Q: What does linear response in r²SCAN give for Ca3IrSi3 (calcium iridium silicide) (Cmcm)?
A: The electron-phonon coupling λ is 0.35.

Q: What does linear response in r²SCAN give for TiCu4Ag intermetallic (F-43m)?
A: The electron-phonon coupling λ is 0.66.